First-principles data

Crystal  Symmetry  Theory  Assured density-of-states mass of the electrons in HSE06 [mₑ]  Complexity factor of the holes in HSE06  Density-of-states mass of the holes in HSE06 [mₑ]  Hole mass in HSE06, in the lightest direction [mₑ]  Hole mass in HSE06, in the heaviest direction [mₑ]  Least vertical distance from the holes' band to the next, near its edge, in HSE06 [eV]
CaIn3P3  P3m1  HSE06  0.11  2.6  0.45  0.10  0.98  0.63